Formula	Space group	Functional	Remark	Result
Cr(NH3)2HP2O7·3H2O	P-1	r2SCAN+U+rVV10	-	mean electron effective mass 35.00 electron masses
K2ReCl4F2	I4/mmm	hybrid DFT (HSE06)	-	calculated band gap 2.81 eV
a-LaO1.09N0.27/4H-SiC stack	-	dielectric-dependent PBE0	a learned potential made the glass	calculated insulator gap 3.207 eV
Fr2HgI4	P21/m	r2SCAN+rVV10	-	nearest neighbours (Hg–I) 2.78 Å; nearest neighbours (Fr–I) 3.84 Å